DFT results

## Na2K2CsH5 (C2/m, #12)
PET-MAD-S 1.6 (machine-learned potential) results
E_f: -0.21 eV atom⁻¹